Calculated properties

* AlMg₃ScO₆ (R3m, No. 160): DFT-r2SCAN (remark: doubtful: it includes the strain energy of another functional's geometry) E_form -3.26 eV/atom
* AlRuCrTi (F4̄3m, No. 216): DFT-r2SCAN E_form -0.61 eV/atom
* GaIn₄AsSb₄ (Imm2, No. 44): DFT-PBEsol E_form -0.09 eV/atom
* V₆Sr₄Ba₆O₂₅ (P1, No. 1): DFT-r2SCAN E_form -3.10 eV/atom
* Zr3C2As (P63/mmc): DFT-PBEsol E_form -1.04 eV/atom
* Ga₃Ni₂Pt (P4/mmm, No. 123): PET-OMat-S (machine-learned potential) E_form -0.38 eV/atom
* CuRhHf₂ (P4/mmm, No. 123): r²SCAN+SOC E_form -0.50 eV/atom
* ZrW4Se10 (P-3m1): DFT-HSE06 (remark: doubtful: it includes the strain energy of another functional's geometry) E_form -0.47 eV/atom
* PuPbAg₂Br₈ (P1̄, No. 2): r²SCAN+U E_form -1.06 eV/atom
* NiMgCa (Pnma, No. 62): DFT-r2SCAN E_form -0.07 eV/atom
* BaO6 (P41212): DFT-r2SCAN E_form -0.73 eV/atom
* Cu₅YBa₂S₆ (C2/m, No. 12): DFT-r2SCAN E_form -1.30 eV/atom
* GeSiO₄ (P2/c, No. 13): DFT-r2SCAN E_form -2.30 eV/atom
* Rh₃W (Pmmn, No. 59): DFT-PBEsol E_form -0.29 eV/atom
* Hf₄Se₃S₅ (P3m1, No. 156): mBEEF (remark: doubtful: it includes the strain energy of another functional's geometry) E_form -1.59 eV/atom
* CaBaLi₂As₂ (P3̄m1, No. 164): DFT-r2SCAN E_form -1.21 eV/atom